Simulation summary

## Pd3Ni2La (P6/mmm, No. 191)
r²SCAN results
Curie temperature: 217 K
mean field temperature: 248 K
Curie Weiss temperature: 248 K
magnon bandwidth: 253 meV